First-principles data

Mn₂O₃F (space group Cmcm, no. 63) was studied in r²SCAN+U shifted to the HSE06 gap, where its computed E_onset − Eg equals 0.49 eV, its direct absorption edge (α = 10 μm⁻¹) equals 2.25 eV, its α_direct at λ = 589 nm equals 1.7 per μm and its theoretical maximum power conversion efficiency of a 0.5 μm thick solar cell from direct absorption equals 18.7 %.
CaMg30TiO32 (space group P4/mmm) was studied in r²SCAN+U shifted to the HSE06 gap, where its computed E_onset − Eg equals 3.98 eV, its direct absorption edge (α = 10 μm⁻¹) equals 6.43 eV, its α_direct at λ = 589 nm equals 0.00 per μm and its theoretical maximum power conversion efficiency of a 0.5 μm thick solar cell from direct absorption equals 0.2 %.
In₂BePo₄ (space group I-4, no. 82) was studied in r²SCAN+rVV10 shifted to the HSE06 gap, where its computed E_onset − Eg equals 0.09 eV, its direct absorption edge (α = 10 μm⁻¹) equals 1.90 eV, its α_direct at λ = 589 nm equals 30 per μm and its theoretical maximum power conversion efficiency of a 0.5 μm thick solar cell from direct absorption equals 25.7 %.
lanthanum cobalt technetium oxide (LaCoTcO₆) (space group P312, no. 149) was studied in r²SCAN+U shifted to the HSE06 gap, where its computed E_onset − Eg equals 0.09 eV, its direct absorption edge (α = 10 μm⁻¹) equals 2.94 eV, its α_direct at λ = 589 nm equals 2.9 per μm and its theoretical maximum power conversion efficiency of a 0.5 μm thick solar cell from direct absorption equals 20.7 %.
Within r²SCAN shifted to the HSE06 gap, silver nickel titanium sulfide (Ag₂NiTi₂S₆) (space group P-31m, no. 162) is found to have a computed E_onset − Eg of 0.36 eV, a direct absorption edge (α = 10 μm⁻¹) of 1.63 eV, an α_direct at λ = 589 nm of 30 per μm and a theoretical maximum power conversion efficiency of a 0.5 μm thick solar cell from direct absorption of 22.4 %.
Na2AgICl6 (space group P1) was studied in r²SCAN+rVV10 shifted to the HSE06 gap, where its computed E_onset − Eg equals 0.02 eV, its direct absorption edge (α = 10 μm⁻¹) equals 1.86 eV and its theoretical maximum power conversion efficiency of a 0.5 μm thick solar cell from direct absorption equals 26.5 %.
VHSeS (space group R3m, no. 160) was studied in r²SCAN+rVV10 shifted to the HSE06 gap, where its computed E_onset − Eg equals 0.99 eV, its direct absorption edge (α = 10 μm⁻¹) equals 2.61 eV, its α_direct at λ = 589 nm equals 0.00 per μm and its theoretical maximum power conversion efficiency of a 0.5 μm thick solar cell from direct absorption equals 7.3 %.
Within r²SCAN+rVV10 shifted to the HSE06 gap, calcium indium selenide (CaIn₂Se₄) (space group Cmcm, no. 63) is found to have a computed E_onset − Eg of 0.39 eV, a direct absorption edge (α = 10 μm⁻¹) of 2.30 eV, an α_direct at λ = 589 nm of 9.1 per μm and a theoretical maximum power conversion efficiency of a 0.5 μm thick solar cell from direct absorption of 19.9 %.